Calculated properties

Ag2O2Pd (Immm) by r²SCAN with spin–orbit coupling (remark: The undoped crystal's own electrons and holes change the coefficient by 10 μV/K or more up to 10¹⁸ per cm³ at 300 K, up to 10²⁰ at 600 K and up to 10²⁰ at 900 K, and the second set's often at heavier doping and lower temperature too. Those values, of which some even have their sign reversed, hang on the gap, and on giving electrons and holes the same relaxation time. r2SCAN usually makes a gap too narrow. HSE06 gives these bands a gap of 1.10 eV) → undoped carriers of each sign (300 K) 2.9e+17 per cm³, undoped carriers of each sign (600 K) 1.1e+19 per cm³, undoped carriers of each sign (900 K) 5.1e+19 per cm³
Cu2S2SeSn (Cmc2_1) by r²SCAN with spin–orbit coupling (remark: The undoped crystal's own electrons and holes change the coefficient by 10 μV/K or more up to 10¹⁹ per cm³ at 300 K, up to 10²⁰ at 600 K and up to 10²⁰ at 900 K, and the second set's often at heavier doping and lower temperature too. Those values, of which some even have their sign reversed, hang on the gap, and on giving electrons and holes the same relaxation time. r2SCAN usually makes a gap too narrow. HSE06 gives these bands a gap of 0.60 eV) → undoped carriers of each sign (300 K) 2.3e+18 per cm³, undoped carriers of each sign (600 K) 1.1e+19 per cm³, undoped carriers of each sign (900 K) 4e+19 per cm³
Ag4TeO5 (I4/m) by r²SCAN with spin–orbit coupling (remark: The undoped crystal's own electrons and holes change the coefficient by 10 μV/K or more up to 10¹⁹ per cm³ at 300 K, up to 10²¹ at 600 K and up to 10²¹ at 900 K, and the second set's often at heavier doping and lower temperature too. Those values, of which some even have their sign reversed, hang on the gap, and on giving electrons and holes the same relaxation time. r2SCAN usually makes a gap too narrow. HSE06 gives these bands a gap of 0.86 eV) → undoped carriers of each sign (300 K) 3.3e+18 per cm³, undoped carriers of each sign (600 K) 3.6e+19 per cm³, undoped carriers of each sign (900 K) 1.1e+20 per cm³
GaS2 (P-1) by r²SCAN with spin–orbit coupling (remark: The undoped crystal's own electrons and holes change the coefficient by 10 μV/K or more up to 10¹⁸ per cm³ at 900 K, and the second set's often at heavier doping and lower temperature too. Those values hang on the gap, and on giving electrons and holes the same relaxation time. r2SCAN usually makes a gap too narrow. HSE06 gives these bands a gap of 2.16 eV) → undoped carriers of each sign (900 K) 4.2e+16 per cm³
LiMoS2 (P-1) by r²SCAN with spin–orbit coupling (remark: The undoped crystal's own electrons and holes change the coefficient by 10 μV/K or more up to 10¹⁹ per cm³ at 900 K, and the second set's often at heavier doping and lower temperature too. Those values hang on the gap, and on giving electrons and holes the same relaxation time. r2SCAN usually makes a gap too narrow. HSE06 gives these bands a gap of 1.59 eV) → undoped carriers of each sign (600 K) 1.1e+16 per cm³, undoped carriers of each sign (900 K) 8.8e+17 per cm³
MoSSe (P-3m1) by r²SCAN with spin–orbit coupling (remark: The undoped crystal's own electrons and holes change the coefficient by 10 μV/K or more up to 10¹⁹ per cm³ at 900 K, and the second set's often at heavier doping and lower temperature too. Those values hang on the gap, and on giving electrons and holes the same relaxation time. r2SCAN usually makes a gap too narrow. HSE06 gives these bands a gap of 1.29 eV) → undoped carriers of each sign (600 K) 4.2e+16 per cm³, undoped carriers of each sign (900 K) 1.3e+18 per cm³
BaCaMgTe3 (Cmcm) by HSE06 with spin–orbit coupling → undoped carriers of each sign (900 K) 2.7e+14 per cm³
BiSbTe3 (P21/m) by HSE06 with spin–orbit coupling → undoped carriers of each sign (300 K) 6.1e+16 per cm³, undoped carriers of each sign (600 K) 4.8e+18 per cm³, undoped carriers of each sign (900 K) 2.7e+19 per cm³
HPC-Bi2O3 by r²SCAN with spin–orbit coupling → undoped carriers of each sign (900 K) 2.5e+15 per cm³
HfPt4Sb4Ti2 (I-42m) by r²SCAN with spin–orbit coupling (remark: The undoped crystal's own electrons and holes change the coefficient by 10 μV/K or more up to 10¹⁹ per cm³ at 900 K, and the second set's often at heavier doping and lower temperature too. Those values hang on the gap, and on giving electrons and holes the same relaxation time. HSE06 gives these bands a gap of 1.36 eV) → undoped carriers of each sign (600 K) 2.7e+16 per cm³, undoped carriers of each sign (900 K) 1.3e+18 per cm³
As2Ca2Mg (Cmc2_1) by r²SCAN with spin–orbit coupling → undoped carriers of each sign (900 K) 4.8e+15 per cm³
B4Y (P4/mbm) by r²SCAN with spin–orbit coupling (remark: The undoped crystal's own electrons and holes change the coefficient by 10 μV/K or more up to 10²¹ per cm³ at 300 K, up to 10²¹ at 600 K and up to 10²¹ at 900 K, and the second set's often at heavier doping and lower temperature too. Those values hang on the overlap, and on giving electrons and holes the same relaxation time. r2SCAN can close a real gap. HSE06 gives these bands no gap) → undoped carriers of each sign (300 K) 8.5e+20 per cm³, undoped carriers of each sign (600 K) 9e+20 per cm³, undoped carriers of each sign (900 K) 9.8e+20 per cm³
CNTh (C2/m) by r²SCAN with spin–orbit coupling → undoped carriers of each sign (900 K) 3.3e+16 per cm³
AgAl2AuO4 (P-6m2) by r²SCAN with spin–orbit coupling (remark: The undoped crystal's own electrons and holes change the coefficient by 10 μV/K or more up to 10¹⁸ per cm³ at 600 K and up to 10¹⁹ at 900 K, and the second set's often at heavier doping and lower temperature too. Those values hang on the gap, and on giving electrons and holes the same relaxation time. r2SCAN usually makes a gap too narrow. HSE06 gives these bands a gap of 1.36 eV) → undoped carriers of each sign (600 K) 2.9e+17 per cm³, undoped carriers of each sign (900 K) 4.5e+18 per cm³
CdO (R3m) by r²SCAN with spin–orbit coupling (remark: The undoped crystal's own electrons and holes change the coefficient by 10 μV/K or more up to 10¹⁹ per cm³ at 300 K, up to 10²⁰ at 600 K and up to 10²⁰ at 900 K, and the second set's often at heavier doping and lower temperature too. Those values, of which some even have their sign reversed, hang on the gap, and on giving electrons and holes the same relaxation time. r2SCAN usually makes a gap too narrow. HSE06 gives these bands a gap of 1.05 eV) → undoped carriers of each sign (300 K) 4.8e+17 per cm³, undoped carriers of each sign (600 K) 4.7e+18 per cm³, undoped carriers of each sign (900 K) 1.5e+19 per cm³
TbH3 (P-3c1) by r²SCAN with spin–orbit coupling (remark: The undoped crystal's own electrons and holes change the coefficient by 10 μV/K or more up to 10¹⁹ per cm³ at 300 K, up to 10¹⁹ at 600 K and up to 10²⁰ at 900 K, and the second set's often at heavier doping and lower temperature too. Those values hang on the gap, and on giving electrons and holes the same relaxation time. r2SCAN can close a real gap. In the DFT code and without spin-orbit coupling, HSE06 gives these bands a gap of 0.27 eV) → undoped carriers of each sign (300 K) 4.5e+18 per cm³, undoped carriers of each sign (600 K) 1.3e+19 per cm³, undoped carriers of each sign (900 K) 2.5e+19 per cm³